DFT results

Formula & Symmetry & Functional & Result \\
\hline
monoclinic O$_{49}$W$_{18}$ & - & r²SCAN & unit cell volume (Z = 1) 881.8 Å³ \\
monoclinic Al$_8$CoIrPt$_4$ & C2/m & HSE & conventional cell volume 414.3 Å³; number of formula units Z 2 \\
Ag4Hg2Si2Te5Se3 & P1 & r²SCANh+SOC & volume of the conventional unit cell 469.0 Å³; number of formula units Z 1 \\
tetragonal HfMg$_2$Ta & P4/mmm & OFR2 & unit cell volume 78.28 Å³; number of formula units Z 1 \\
rhombohedral O$_3$SrTi & R$\bar{3}$c & HSE & volume of the unit cell (hexagonal axes, 30 atoms) 354.3 Å³ \\
TaRuN & P4/nmm & GGA-PBE & unit cell volume 72.94 Å³; number of formula units Z 2 \\
Pb2Mg5S4Se3 & R3m & GGA-PBEsol & unit-cell volume (hexagonal axes, 42 atoms) 1126 Å³; volume per atom 26.81 Å³ \\
tetragonal MgNa$_2$Se$_4$Sn & I$\bar{4}$ & r²SCAN+SOC & unit cell volume 471.1 Å³; number of formula units Z 2 \\
trigonal C$_2$PbSi & P3m1 & GGA-PBEsol & conventional cell volume 111.9 Å³; number of atoms in the cell 8 \\
hexagonal CMo & P6$_3$/mmc & PET-OMat-S (machine-learned potential) & unit cell volume 41.98 Å³; number of atoms in the cell 4 \\
tetragonal CoSn$_2$ & I4/mcm & r²SCAN & cell volume V (Z = 4) 217.8 Å³ \\
rhombohedral Mg$_2$S$_2$Se$_3$Zn$_3$ & R3m & PET-OMat-S (machine-learned potential) & unit cell volume (hexagonal axes) 703.7 Å³; number of formula units Z 3 \\
monoclinic MgPdTe$_4$ & P2$_1$/c & GGA-PBE & unit-cell volume 342.0 Å³; number of formula units Z 2 \\
orthorhombic ordered BeSe$_{0.75}$S$_{0.25}$ & Amm2 & HSE & unit-cell volume 273.8 Å³; number of atoms in the cell 16 \\
triclinic B$_2$Fe$_2$O$_5$ & P$\bar{1}$ & r²SCAN & volume of the conventional unit cell (18 atoms) 179.8 Å³ \\
rhombohedral Ag$_2$Br$_6$CaPb & R3 & vdW-DF & unit cell volume (hexagonal axes) 1017 Å³; number of atoms in the cell 30; volume per atom 33.89 Å³ \\
B5N3As2 & Imm2 & PET-OMat-S (machine-learned potential) & unit cell volume (20 atoms) 174.8 Å³; volume per atom 8.741 Å³ \\
monoclinic As$_2$BaHfO$_8$ & C2/m & SevenNet-l3i5+D3(BJ) (machine-learned potential) & unit-cell volume 385.5 Å³; number of atoms in the cell 24 \\
NiGe & F-43m & MACE-MPA-0 (machine-learned potential) & unit-cell volume 154.6 Å³; number of formula units Z 4; volume per atom 19.33 Å³ \\
orthorhombic Ge$_2$Pt & Pnnm & GGA-PBEsol & conventional cell volume 104.7 Å³; number of formula units Z 2 \\
Ni3Cu3Sn2 & R-3m & GGA-PBE & volume of the unit cell (hexagonal axes, Z = 3) 330.0 Å³; volume per atom 13.75 Å³ \\
trigonal Ga$_2$InSb$_3$ & P3m1 & PET-OMAD-S (machine-learned potential) & unit cell volume (6 atoms) 183.1 Å³ \\
V3N2 & R-3c & HISS+SOC & volume of the unit cell (hexagonal axes) 280.9 Å³; number of atoms in the cell 30 \\
trigonal BeCd$_5$Se$_2$Te$_4$ & P3m1 & r²SCAN & volume of the unit cell (Z = 1) 371.5 Å³ \\
cubic CoO$_6$PPb$_2$ & Fm$\bar{3}$m & DFT-LDA & cell volume V (Z = 4) 419.1 Å³ \\
monoclinic F$_4$GaIn & Cc & r²SCAN & conventional cell volume 349.0 Å³; number of formula units Z 4; volume per atom 14.54 Å³ \\
Ca2Zn3O5 & R3m & GGA-PBEsol & unit cell volume (hexagonal axes) 413.7 Å³; number of formula units Z 3 \\
tetragonal BrCu$_2$I & P$\bar{4}$m2 & GGA-PBEsol & volume of the unit cell 96.16 Å³; number of formula units Z 1 \\
hexagonal Ge$_2$Zr & P6$_2$22 & r²SCAN & volume of the unit cell (Z = 3) 162.6 Å³ \\
Mg2GaAl2 & P2/m & GGA-PBEsol & unit cell volume 92.60 Å³; number of atoms in the cell 5 \\
orthorhombic PdZr & Cmcm & vdW-DF3-opt2 & conventional cell volume 150.6 Å³; number of formula units Z 4; volume per atom 18.83 Å³ \\
monoclinic AlGa$_3$InN$_5$ & Cm & GFN1-xTB (tight binding) & cell volume (20 atoms) 270.6 Å³ \\